Within r2SCAN+U, strontium manganese oxide (SrMn7O8) (space group P3m1, trigonal) is found to have a unit-cell volume (Z = 1) of 225.4 Å³ and a volume per atom of 14.09 Å³.
Within MEAM (force field), intermetallic Co8Al (space group I4/mmm, tetragonal) is found to have a unit-cell volume (Z = 2) of 205.0 Å³ and a volume per atom of 11.39 Å³.
Within PET-OMat-S (machine-learned potential), calcium iron nitride (Ca3FeN3) (space group Cmcm, orthorhombic) is found to have a unit-cell volume (Z = 4) of 431.1 Å³.
Within r2SCAN+rVV10, K2AgAsCl6 (space group Fm-3m, cubic) is found to have a unit-cell volume (40 atoms) of 1060 Å³.
Within PBEsol, K2PtAs2 (space group Cmcm) is found to have a unit-cell volume (Z = 4) of 546.2 Å³.
Within r2SCAN, LiY2Sc3Si2Te (space group I4/mmm, tetragonal) is found to have a unit-cell volume of 830.5 Å³ and a number of atoms in the cell of 36.
La4Pt4SbAs3 (space group Imm2, orthorhombic) was studied in r2SCAN, where its unit-cell volume equals 560.0 Å³ and its number of atoms in the cell equals 24.
rock-salt LaTe (space group Fm-3m, cubic) was studied in B3LYP, where its unit-cell volume equals 283.5 Å³ and its number of formula units Z equals 4.
magnesium thallium selenide (MgTl2Se4) (space group P-42m, tetragonal) was studied in PBEsol, where its unit-cell volume (7 atoms) equals 200.8 Å³.
Cu3Ni3Cd2 (space group Pmmm) was studied in r2SCAN, where its unit-cell volume (8 atoms) equals 103.4 Å³.
Within PBEsol, fluorite CaF2 is found to have a unit-cell volume (Z = 4) of 159.3 Å³.
Within r2SCAN, hafnium tin oxide (HfSnO4) (space group C2/m, monoclinic) is found to have a unit-cell volume of 332.6 Å³ and a number of atoms in the cell of 24.
lutetium scandium hafnium nitride (LuSc5Hf2N8) (space group Immm, orthorhombic) was studied in r2SCAN, where its unit-cell volume equals 373.3 Å³ and its number of atoms in the cell equals 32.
Within r2SCAN, intermetallic Sc2Zr (space group C2/m, monoclinic) is found to have a unit-cell volume of 291.0 Å³ and a number of formula units Z of 4.
Within LDA, Hf2S3Se (space group P3m1, trigonal) is found to have a unit-cell volume (6 atoms) of 127.9 Å³ and a volume per atom of 21.32 Å³.
Within LDA, cobalt nickel silicide (CoNiSi4) (space group R-3m, rhombohedral) is found to have a unit-cell volume (hexagonal axes) of 224.2 Å³, a number of formula units Z of 3 and a volume per atom of 12.45 Å³.